Within PBEsol, Mn2Nb5 (space group I4/mmm) (remark: another spin order may be lower) is found to have a net moment per formula unit of 1.10 μB.
AgI (space group P3m1) was studied in r²SCAN+rVV10, where its net moment per formula unit equals 0.00 μB.
Within r²SCAN+rVV10, Lu3NiRhIn4 (space group P-6) is found to have a net magnetic moment of 0.00 μB/formula unit.
Within r²SCAN+U+rVV10, monoclinic Br1 Cl3 V1 (space group P2$_1$/m) is found to have a magnetic moment per formula unit of 0.00 μB.
orthorhombic Sn2 Te1 (space group Cmcm) was studied in optB86b-vdW, where its magnetic moment equals 0.00 μB/formula unit.
YCu2ScTe2Se2 (space group P21/m) was studied in HSE06, where its magnetic moment per formula unit equals 0.00 μB.
MgMoTe2Br2 (space group P3m1) was studied in rev-vdW-DF2, where its total magnetic moment per formula unit equals 0.00 μB.
orthorhombic Cu1 Fe1 Si1 (space group Cmcm) was studied in r2SCAN, where its net moment equals 0.00 μB/formula unit.
BaSrVO4 (space group Cmcm) was studied in HSE06 (remark: other calculations of this phase find no net moment), where its total magnetic moment equals 1.00 μB per formula unit.
cubic Co1 Pb1 Rh1 Ti1 (space group F-43m) was studied in revTPSS (remark: not the ground state), where its total magnetic moment equals 2.00 μB/formula unit.
Within PBE, tetragonal Ba1 Os2 P2 (space group I4/mmm) is found to have a net magnetic moment of 0.00 μB per formula unit.
triclinic B2 Nb1 O6 V1 (space group P-1) was studied in r²SCAN+U, where its total spin moment equals 0.00 μB/formula unit.
Within r2SCAN, orthorhombic B3 Be1 Cs1 O6 (space group Pna2$_1$) is found to have a magnetic moment per formula unit of 0.00 μB.
Within r2SCAN, hexagonal Ir1 Lu2 Si1 Te1 (space group P6$_3$/mmc) is found to have a total spin moment per formula unit of 0.00 μB.
Within MS2, pyrite-type MnTe$_2$ (remark: in its own antiferromagnetic order) is found to have a total magnetic moment of 0.00 μB per formula unit.
Within r2SCAN, orthorhombic B4 Mn2 Ta1 (space group Immm) is found to have a net moment of 4.66 μB/formula unit.
Within r2SCAN, Ti2NiBe (space group Pmmn) is found to have a net magnetisation per formula unit of 1.22 μ_B.
Within r2SCAN, ScCr2Al4 (space group I4/mmm) is found to have a total magnetic moment of 0.00 μB/formula unit.
cubic Ni4 Sn1 U1 (space group F-43m) was studied in PBEsol (remark: doubtful; other calculations of this phase find no net moment), where its net magnetic moment equals 0.91 μB/formula unit.
SmB5C (space group P4mm) was studied in PBEsol+SOC (remark: another spin order may be lower), where its net magnetisation per formula unit equals 5.85 μ_B.
Hg8Zn3NiSe12 (space group P1) was studied in r²SCAN+rVV10, where its total magnetic moment equals 0.00 μB/formula unit.
LuZr4Tl3 (space group I4/mcm) was studied in r2SCAN, where its net magnetic moment equals 3.00 μB per formula unit.
Within r2SCAN, hexagonal Ca1 O6 Sb2 (space group P6$_3$/mcm) is found to have a total spin moment of 0.00 μB per formula unit.
tetragonal As2 Co1 Cu1 Mn2 (space group I-42d) was studied in r2SCAN, where its total magnetic moment equals 8.00 μB per formula unit.
Within r²SCAN+rVV10, LuAg3Te3 (space group P-31m) is found to have a magnetic moment of 0.00 μB/formula unit.
hexagonal Ni1 O3 Ra1 (space group P6$_3$/mmc) was studied in r2SCAN, where its total magnetic moment equals 0.00 μB per formula unit.
Within PBE, Cr2O4F (space group C2/c) is found to have a total magnetic moment of 0.00 μB/formula unit.
orthorhombic Co1 Ni3 (space group Pnma) was studied in r2SCAN, where its magnetic moment equals 4.02 μB/formula unit.
AcCuSO6 (space group P312) was studied in HSE06 (remark: another spin order may be lower), where its total spin moment per formula unit equals 2.00 μB.
monoclinic B10 La2 O19 Y1 (space group C2) was studied in r2SCAN, where its total magnetic moment equals 1.00 μB per formula unit.
monoclinic Ba2 F2 O2 (space group C2/m) was studied in r2SCAN, where its total spin moment equals 0.00 μB/formula unit.
Within r2SCAN, Co3Pt2Fe3 (space group R-3m) is found to have a magnetic moment per formula unit of 15.96 μB.